{"compound": "ZrTi₃As₂", "space_group": "I4mm", "method": "r²SCAN+rVV10", "unit cell volume [Å³]": 200.8, "number of atoms in the cell": 12}
{"compound": "Ag₃NbSe₄", "space_group": "P-43m", "method": "r²SCAN+rVV10", "unit cell volume [Å³]": 230.0, "number of formula units Z": 1}
{"compound": "AgInS2", "space_group": "R-3m", "method": "r2SCAN", "unit cell volume (hexagonal axes, 12 atoms) [Å³]": 239.3, "volume per atom [Å³]": 19.94}
{"compound": "La₂YScO₆", "space_group": "P-6m2", "method": "SOGGA", "unit cell volume [Å³]": 191.6, "number of formula units Z": 1}
{"compound": "RaMg₂RuH₈", "space_group": "P4₂/mmc", "method": "r2SCAN", "unit cell volume [Å³]": 273.8, "number of atoms in the cell": 24}
{"compound": "Cd3Sn4S3Se4", "space_group": "R3m", "method": "PBEsol", "unit cell volume (hexagonal axes) [Å³]": 986.4, "number of atoms in the cell": 42, "volume per atom [Å³]": 23.48}
{"compound": "TiAl2", "space_group": "I41/amd", "method": "r2SCAN", "unit cell volume (Z = 8) [Å³]": 377.0}
{"compound": "Sr₃TlN", "space_group": "C2/m", "method": "r2SCAN", "unit cell volume (20 atoms) [Å³]": 625.0}
{"compound": "Rb₂PtAs₂", "space_group": "Cmcm", "method": "r2SCAN", "unit cell volume (20 atoms) [Å³]": 618.8, "volume per atom [Å³]": 30.94}
{"compound": "KB₂PO₆", "space_group": "Ama2", "method": "r2SCAN", "unit cell volume (Z = 4) [Å³]": 444.0}
{"compound": "Co₃Ni", "space_group": "P4/mmm", "method": "MACE-MPA-0 (machine-learned potential)", "unit cell volume [Å³]": 43.73, "number of atoms in the cell": 4, "volume per atom [Å³]": 10.93}
{"compound": "ZrNiGa", "space_group": "P-62m", "method": "PBEsol", "unit cell volume [Å³]": 137.2, "number of atoms in the cell": 9}
{"compound": "L12 AuCu₃", "method": "PBEsol", "unit cell volume (4 atoms) [Å³]": 51.00, "volume per atom [Å³]": 12.75}
{"compound": "HfZrSi₂SeS", "space_group": "Imm2", "method": "PET-OMAD-S (machine-learned potential)", "unit cell volume [Å³]": 410.2, "number of formula units Z": 4}
{"compound": "Mg23ZnSb4As4N8", "space_group": "Pmm2", "method": "r2SCAN", "unit cell volume (40 atoms) [Å³]": 623.6}
{"compound": "Ni₆AlGaSi₄", "space_group": "P6/mmm", "method": "HISS", "unit cell volume (12 atoms) [Å³]": 151.7, "volume per atom [Å³]": 12.64}
{"compound": "AuTeI", "space_group": "P2₁/c", "method": "PBE+D3(BJ)", "unit cell volume (Z = 4) [Å³]": 380.0}
{"compound": "Zn₃InN₃", "space_group": "P4₂/nmc", "method": "r2SCAN", "unit cell volume (56 atoms) [Å³]": 717.4, "volume per atom [Å³]": 12.81}
{"compound": "SnGe5Se5Te", "space_group": "P3m1", "method": "optB88-vdW", "unit cell volume (Z = 1) [Å³]": 303.4}
{"compound": "Tl₃VO₄", "space_group": "Imm2", "method": "HISS", "unit cell volume (16 atoms) [Å³]": 319.2, "volume per atom [Å³]": 19.95}
{"compound": "Cu₂Au₇", "space_group": "P-31m", "method": "PET-OMAD-S (machine-learned potential)", "unit cell volume [Å³]": 143.0, "number of formula units Z": 1}
{"compound": "CoCr₅O₉", "space_group": "P-1", "method": "r²SCANh", "unit cell volume [Å³]": 282.0, "number of formula units Z": 2}
{"compound": "L12 Ni₃Al", "method": "MEAM (force field)", "unit cell volume (Z = 1) [Å³]": 45.49, "volume per atom [Å³]": 11.37}
{"compound": "Ba₂BiBr", "space_group": "R-3m", "method": "PBEsol", "unit cell volume (hexagonal axes, Z = 3) [Å³]": 494.7, "volume per atom [Å³]": 41.22}
{"compound": "SbPO₃F₂", "space_group": "P1", "method": "r²SCAN+D4", "unit cell volume (7 atoms) [Å³]": 103.4, "volume per atom [Å³]": 14.77}
{"compound": "AgZnSn", "space_group": "F-43m", "method": "HSE06", "unit cell volume (Z = 4) [Å³]": 261.5}
{"compound": "Ti₃Ir₂Zn", "space_group": "P4/mmm", "method": "r2SCAN", "unit cell volume (Z = 1) [Å³]": 90.00, "volume per atom [Å³]": 15.00}
{"compound": "Lu₃Rh₂In₄", "space_group": "P-6", "method": "PBE", "unit cell volume [Å³]": 197.8, "number of formula units Z": 1, "volume per atom [Å³]": 21.98}
{"compound": "LaTiNbO₆", "space_group": "C2", "method": "r2SCAN", "unit cell volume (36 atoms) [Å³]": 473.4, "volume per atom [Å³]": 13.15}
{"compound": "Rh₃TlSnS₂", "space_group": "R-3m", "method": "r2SCAN", "unit cell volume (hexagonal axes) [Å³]": 382.4, "number of formula units Z": 3}
{"compound": "LiRh3Cd4", "space_group": "I4/mmm", "method": "r2SCAN", "unit cell volume (16 atoms) [Å³]": 261.1}
{"compound": "CSi₃", "space_group": "P-3m1", "method": "r2SCAN", "unit cell volume (Z = 2) [Å³]": 117.7}